In$_2$CdSrGe (I4mm) by PBEsol → cell volume (10 atoms) 258.7 Å³
AgF4Mn (P2_1/c, #14) by HSE06 → cell volume 173.0 Å³, number of atoms in the cell 12
RbHg3Cd3GeAs3S12 (R3) by r²SCAN → cell volume (hexagonal axes, 69 atoms) 1807 Å³
NbTaS$_4$ (Pm) by r²SCAN+rVV10 → cell volume 118.3 Å³, number of formula units Z 1
Bi$_3$Zr$_5$As (P6$_3$/mcm) by r²SCAN → cell volume 405.4 Å³, number of atoms in the cell 18, volume per atom 22.52 Å³
Rb$_2$Te (P$\bar{3}$m1) by r²SCAN+rVV10 → cell volume (Z = 1) 130.6 Å³, volume per atom 43.54 Å³
InPd$_2$La$_2$ (P4/mbm) by CHGNet 0.3.0 (machine-learned potential) → cell volume 253.2 Å³, number of formula units Z 2
InCuRbCsCl$_6$ (F$\bar{4}$3m) by PET-MAD-S 1.6 (machine-learned potential) → cell volume (40 atoms) 1049 Å³
AlWO$_4$ (P2$_1$/c) by PET-MAD-S 1.6 (machine-learned potential) → cell volume (12 atoms) 121.7 Å³, volume per atom 10.14 Å³
WCr$_3$Si$_8$ (C222) by r²SCAN → cell volume 289.7 Å³, number of atoms in the cell 24
BiScPb$_2$O$_6$ (P4/mmm) by SevenNet-0 (machine-learned potential) → cell volume (Z = 1) 149.4 Å³
AlInSc$_4$ (Amm2) by HSE06 → cell volume 267.0 Å³, number of formula units Z 2, volume per atom 22.25 Å³